DFT results

* melilite-type Be2Ho2O7Si: DFT-r2SCAN C_V,m at 50 K 24 J/(mol K), C_V,m at 100 K 67 J/(mol K), C_V,m at 200 K 143 J/(mol K), C_V,m at 298 K 194 J/(mol K), C_V,m at 600 K 262 J/(mol K), C_V,m at 1000 K 284 J/(mol K)
* HoInPd (space group P-62m, #189): DFT-r2SCAN energy above the convex hull 0.0 meV/atom, D(E_F) 0.75 per eV per atom, unenhanced Sommerfeld coefficient γ 5.31 mJ/(mol K²), ρ_calc 10.01 g/cm3
* Ni3Rh5 (space group P4/mmm, #123): PBEsol+DMFT Sommerfeld coefficient γ 42.936 mJ/(mol K²)
* BaTiP2 (space group P4/nmm): PBEsol+DMFT Sommerfeld coefficient γ 0.660 mJ/(mol K²)
* PtRu (space group P4/nmm, #129): PBEsol+DMFT Sommerfeld coefficient γ 4.880 mJ/(mol K²)
* BaNi2As4 (space group Fddd): PBEsol+DMFT at 600 K with a fixed double counting share of the density of states projected onto magnetic ions at the poorer gap edge in dynamical mean-field theory (0 if there is no gap or a wide band sets it) 0.00 %, electronic heat capacity coefficient by DMFT 9.17 mJ/(mol K²)
* Nb2AuC (space group R-3m): DFT-r2SCAN energy above the convex hull 0.0 meV/atom, atomisation energy per atom 6.45 eV/atom, D(E_F) 0.51 per eV per atom, unenhanced Sommerfeld coefficient γ 4.80 mJ/(mol K²), ρ_calc 10.9 g/cm3, SOC-corrected formation energy -0.481 eV/atom
* K3O9PdPu2 (space group P-3m1, #164): DFT-r2SCAN energy above the convex hull 85 meV/atom, atomisation energy per atom 4.72 eV/atom, D(E_F) 0.22 per eV per atom, unenhanced Sommerfeld coefficient γ 7.8 mJ/(mol K²), ρ_calc 6.72 g/cm3, SOC-corrected formation energy -2.202 eV/atom